Simulation summary

Q: What does r2SCAN give for GeS₆Si₂ [#15]?
A: The me* at 16° from the (100) plane normal is 0.40 mₑ, the me* along b is 0.88 mₑ and the electron effective mass me* at 16° from c is 1.4 mₑ.

Task: estimate the r2SCAN result for BiO₆Ra₂Ta [#12].
Answer: calculated lowest direct bandgap including spin-orbit interaction 2.36 eV

Q: What does r2SCAN give for a (3 1 1)-oriented surface of simple cubic Po (8.0 Å film)?
A: The mean distance to the closest neighbouring atom is 3.069 Å, the film thickness measured between the outermost atomic centers is 6.579 Å and the minimum distance between any two atoms is 2.978 Å.

Task: estimate the r²SCAN+rVV10 result for amorphous Ta51Si26Ti23 oxide (remark: a learned potential made the glass; this method failed its lab check; its conductivities tend to be low).
Answer: thermal conductivity at 100 K from Allen-Feldman theory 0.361 W m-1 K-1, thermal conductivity at 150 K from Allen-Feldman theory 0.489 W m-1 K-1, thermal conductivity at 200 K from Allen-Feldman theory 0.582 W m-1 K-1, thermal conductivity at 250 K from Allen-Feldman theory 0.652 W m-1 K-1, thermal conductivity at 400 K from Allen-Feldman theory 0.778 W m-1 K-1 and thermal conductivity at 500 K from Allen-Feldman theory 0.822 W m-1 K-1

Q: What does r²SCAN+U give for NiV2O6 [C2/m]?
A: The maximum sphere-projected spin moment is 1.69 Bohr magnetons.

Q: What does r2SCAN give for the Sr/CdS(000-1) interface?
A: The energy per unit interface area is -4.73 J m⁻².

Q: What does r2SCAN give for AlNbO₃ [#29]?
A: The E_form is -2.90 eV per atom.

Q: What does r2SCAN give for Cu₄Ga₃NiY₂ [#115]?
A: The average Bader charge of Y is 1.75 e, the average Bader charge of Ni is -0.42 e, the average Bader charge of Cu is -0.55 e and the average Bader charge of Ga is -0.29 e.

Task: estimate the HSE06+SOC result for electrons in NbSe2Cl2 [P-1].
Answer: max. power factor/τ (T = 300 K) 18 ×10¹⁰ W/(m K² s), max. power factor/τ (T = 600 K) 27 ×10¹⁰ W/(m K² s) and max. power factor/τ (T = 900 K) 30 ×10¹⁰ W/(m K² s)

Q: What does r2SCAN give for Tl3TaTe4 [I-43m]?
A: The CBM effective mass is 0.58 mₑ.

Task: estimate the r²SCAN with HSE06 band edges result for a native F interstitial (Fᵢ) in Ba₂F₁₀Mg₃ [#12] (in the growth that favours it most).
Answer: charge-state 0 formation energy (EF at the VB maximum) 2.03 eV and charge-state -1 formation energy (EF at the VB maximum) 4.10 eV

Task: estimate the PBEsol result for GeN₈Si₅ [#216].
Answer: mean atomic volume 8.5 Å³/atom